DFT results

With r2SCAN with spin–orbit coupling, we obtain for hexagonal Y3FeAl3Ge2 in #189 an orbital moments (spins along c, Fe) of 0.056 μB and an orbital moments (spins along a, Fe) of 0.040 μB.
Calculations on cubic ScNi4Ir in #216 with r2SCAN with spin–orbit coupling yield an orbital moments (spins along a, Sc) of -0.003 μB, an orbital moments (spins along a, Ni) of 0.016 μB and an orbital moments (spins along a, Ir) of 0.129 μB.
With r2SCAN with spin–orbit coupling, we obtain for WMnPd6 in P4/mmm an orbital moments (spins along c, W) of -0.071 μB and an orbital moments (spins along a, W) of -0.030 μB.
With r2SCAN with spin–orbit coupling, we obtain for tetragonal CaFeCoGe2 in #119 an orbital moments (spins along c, Co) of 0.071 μB and an orbital moments (spins along a, Co) of 0.062 μB.
With r2SCAN with spin–orbit coupling, we obtain for tetragonal MnNiPd2 in #139 an orbital moments (spins along [110], Ni) of 0.099 μB and an orbital moments (spins along c, Ni) of 0.083 μB.
Calculations on tetragonal Mg2NiRh5B2 in #127 with r2SCAN with spin–orbit coupling yield an orbital moments (spins along c, Ni) of 0.113 μB and an orbital moments (spins along a, Ni) of 0.102 μB.
Calculations on cubic Mn2TaSi in #225 with r2SCAN with spin–orbit coupling yield an orbital moments (spins along a, Mn) of 0.025 μB and an orbital moments (spins along a, Ta) of -0.019 μB.
Calculations on Ba2LuRuO6 in Fm-3m with r2SCAN with spin–orbit coupling yield an orbital moments (spins along c, O) of 0.003 μB and an orbital moments (spins along a, O) of 0.003 μB.